Simulation summary

Crystal & Space group & Method & Energy above the convex hull [meV/atom] & Cohesion energy [eV per atom] & Density of states at the Fermi energy [per eV per atom] & Band value of the electronic specific heat coefficient [mJ/(mol K²)] & ρ_calc [g/cm³] \\
\hline
Cr2 Mn1 Ti1 & #216 & DFT (r2SCAN) & 102 & 3.68 & 0.78 & 7.36 & 6.46 \\